Simulation summary

Compound  Symmetry  Method  Result
AuPt2S4  No. 10  r²SCAN  energy above hull 58 meV/atom; cohesive energy 4.13 eV/atom; density 8.80 g/cm³; formation energy with spin-orbit coupling -0.330 eV/atom
Ag2Be2F7Na  No. 155  r²SCAN  energy above hull 44 meV/atom; cohesive energy 4.33 eV/atom; density 4.36 g/cm³